r²SCAN gives Hf4CoGe (P4/mcc, No. 124) a spontaneous magnetization of 0.008 T and a spin polarization of the density of states at the Fermi level of 3 %.